Simulation summary

ScTaO4 [P-4m2] by PBEsol → unit cell volume (6 atoms) 62.47 Å³, volume per atom 10.41 Å³
BiVO3 [P21/c] by r²SCAN+U → unit-cell volume 240.4 Å³, number of formula units Z 4
InAlPAs [Pm] by SevenNet-l3i5 (machine-learned potential) → conventional cell volume 199.1 Å³, number of atoms in the cell 8, volume per atom 24.89 Å³
Ca2ScN3 [Immm] by MS1 → unit-cell volume (12 atoms) 168.5 Å³
Ag9InSbBi [P3m1] by PBE → volume of the unit cell (12 atoms) 239.8 Å³
Hg3AlBr4 [P-1] by r²SCAN+D4 → volume of the unit cell 510.2 Å³, number of formula units Z 2
GaGeBi2 [P-3m1] by r²SCAN+rVV10 → unit cell volume 963.5 Å³, number of formula units Z 8
Hf2Zr3In [P4/mmm] by r²SCAN → volume of the unit cell (6 atoms) 136.7 Å³, volume per atom 22.78 Å³
Zr3TiBi2As2 [P3m1] by PET-OMat-S (machine-learned potential) → unit cell volume (8 atoms) 180.8 Å³, volume per atom 22.60 Å³
C2H6N10S2 [P-1] by PBEsol+D3(BJ) → unit cell volume (Z = 1) 203.8 Å³
ZrAuIn [F-43m] by PBEsol → conventional cell volume (Z = 4) 264.9 Å³
PdTeBr6 [C2/c] by r²SCAN+rVV10 → volume of the unit cell (32 atoms) 1004 Å³, volume per atom 31.38 Å³
Cs2Cu5NiSe6 [P-4m2] by r²SCAN → volume of the unit cell 316.8 Å³, number of formula units Z 1, volume per atom 22.63 Å³
Cd6Te5Se [P31m] by PBE → cell volume 421.5 Å³, number of formula units Z 1
SbVSe4 [P-6m2] by PBE+D3(BJ) → unit-cell volume (6 atoms) 133.7 Å³
TlDy3Te2 [C2/m] by r²SCAN → volume of the unit cell (24 atoms) 709.2 Å³
Li23AgMn4Cl32 [C2/m] by r²SCAN+U → volume of the conventional unit cell (120 atoms) 2212 Å³, volume per atom 18.43 Å³
NbZnI4 [C2/m] by rVV10 → cell volume V (12 atoms) 393.4 Å³
CoPdZn2 [P4/mmm] by r²SCAN → unit cell volume (Z = 1) 52.84 Å³
monoclinic ZrO2 [P21/c] by r²SCANh → cell volume V (Z = 4) 140.8 Å³
C17H15BrN2O2 [P-1] by r²SCAN+rVV10 → unit cell volume 743.0 Å³, number of formula units Z 2
TiO2 [P42/nmc] by WC → conventional cell volume (Z = 2) 58.16 Å³
Al5GaAs5Se [P1] by HSE06 → volume of the conventional unit cell 221.1 Å³, number of formula units Z 1
copper niobate [Pbcn] by r²SCAN+U → unit cell volume (36 atoms) 409.3 Å³, volume per atom 11.37 Å³
HfNbSe2Te2 [Cm] by rVV10 → unit cell volume (12 atoms) 322.4 Å³, volume per atom 26.87 Å³
KHI2 [R-3m] by PBEsol → unit cell volume (hexagonal axes, Z = 3) 540.4 Å³, volume per atom 45.03 Å³
Cs2AgAuTe2 [P-6m2] by MACE-MPA-0 (machine-learned potential) → cell volume V (6 atoms) 231.3 Å³
CsCl-type YZn by revPBE → cell volume 46.77 Å³, number of atoms in the cell 2, volume per atom 23.39 Å³
Cs2Li2PtO4 [C2/m] by PBEsol → unit cell volume 254.3 Å³, number of atoms in the cell 18
Sc5Ag4In [P4/mmm] by SevenNet-l3i5 (machine-learned potential) → cell volume (Z = 1) 209.5 Å³
MgCdSTe [R3m] by HSE06 → conventional cell volume (hexagonal axes) 696.4 Å³, number of atoms in the cell 24
KH2N [P42/ncm] by MACE-MPA-0+D3(BJ) (machine-learned potential) → cell volume V 206.1 Å³, number of atoms in the cell 16